Computed values

orthorhombic K$_2$InMoF$_6$ [Pmmn, orthorhombic] by r2SCAN+U shifted to the HSE06 gap → static index of refraction (electronic only) 1.61, ion-clamped dielectric constant 2.59, n at 589 nm 1.66, long-wavelength Δn 0.056, Δn(589 nm) 0.084, Abbe no. 16
tetragonal LiTi$_2$VN$_4$ [I$\bar{4}$m2, tetragonal], double counting: following, bands: pbesol, kelvin: 600 by PBEsol+DMFT at 600 K → share of the density of states projected onto magnetic ions at the poorer gap edge in dynamical mean-field theory (0 if there is no gap or a wide band sets it) 0.00 %
monoclinic RbLaSiSe$_4$ [P2$_1$, monoclinic] by r2SCAN+rVV10 → average Bader volume of Rb 28.9 Å³, average Bader volume of La 22.0 Å³, average Bader volume of Si 7.8 Å³, average Bader volume of Se 37.5 Å³
monoclinic Zr$_6$Co$_2$N [C2/m, monoclinic] by DFT (r2SCAN) → B$_0$ 123 GPa
HfZr3BN3 [Pm-3m] by hybrid DFT (HSE06) → calculated band gap 0.00 eV
rhombohedral Ti$_4$Ge(PO$_4$)$_6$ [R3, rhombohedral] by r2SCAN+U → distance between the nearest phosphorus and oxygen atoms 1.52 Å, distance between the nearest titanium and oxygen atoms 1.82 Å, distance between the nearest germanium and oxygen atoms 2.01 Å
monoclinic W$_5$S$_6$Se$_4$ [Cm, monoclinic] by rVV10 (remark: doubtful) → m$_e$* 0.59 m_0
orthorhombic Hf$_2$Co$_2$Al [Immm, orthorhombic] by DFT (r2SCAN) → Re(ε) at 633 nm -0.13, ε″(633 nm) 25
monoclinic Cu$_2$Al$_2$Te$_3$Se [C2, monoclinic] by r2SCAN+rVV10 → enthalpy of formation -0.47 eV per atom
rhombohedral Sr$_3$LaTa$_3$O$_{12}$ [R3m, rhombohedral], negative charge carriers (e⁻) by HSE06+SOC → thermoelectric power at 900 K and a carrier density of 1e+18 cm⁻³ -727 μV/K, thermoelectric power at 900 K and a carrier density of 1e+19 cm⁻³ -529 μV/K, thermoelectric power at 900 K and a carrier density of 1e+20 cm⁻³ -334 μV/K, thermoelectric power at 900 K and a carrier density of 1e+21 cm⁻³ -159 μV/K
tetragonal Al$_2$SbP(110) surface [I$\bar{4}$2d, tetragonal], top layer Al, then SbP by r2SCAN+rVV10 → depth of empty surface states below the conduction band minimum 0.36 eV, mean tensile surface stress (τ$_{11}$ + τ$_{22}$)/2 0.6 N/m
CrVWO6 [P-31c] by r2SCAN+U → net magnetization 0.62 T